Formula; Symmetry; Theory; Result
Cs2SrMg2S4 (cesium strontium magnesium sulfide); C2/m; PET-OMAD-S (machine-learned potential); unit cell volume (Z = 2) 517.2 Å³
Gd12Al17Si3O45N3; P1; r2SCAN; unit cell volume (80 atoms) 883.2 Å³
ScCoTe; F-43m; PBE; "cell volume 222.4 Å³; number of formula units Z 4"
MgScZr2N4 (magnesium scandium zirconium nitride); I-4m2; r2SCAN; "unit cell volume 184.3 Å³; number of formula units Z 2"
HgZn4S5 (mercury zinc sulfide); I-4; r2SCAN; volume of the conventional unit cell (20 atoms) 413.6 Å³
intermetallic Hf3Zr3Co4; Amm2; r2SCAN; "cell volume V 348.0 Å³; number of formula units Z 2"
NbTi3O8; C2/m; PBE; "unit cell volume 265.1 Å³; number of atoms in the cell 24"
Y4GaS3; I4/mmm; r2SCAN; "cell volume (Z = 2) 357.6 Å³; volume per atom 22.35 Å³"
Al1 Be1 O6 Sc1 Ti1; Pna21; r2SCAN; cell volume (40 atoms) 386.8 Å³
IrGe (iridium germanide); P63/mmc; r2SCAN; "volume of the unit cell 64.68 Å³; number of formula units Z 2"
vanadium dioxide; I41/amd; BEEF-vdW; "unit-cell volume 133.7 Å³; number of atoms in the cell 12"
intermetallic TaMoRuNi5; Pmm2; SevenNet-0 (machine-learned potential); unit cell volume (Z = 1) 100.6 Å³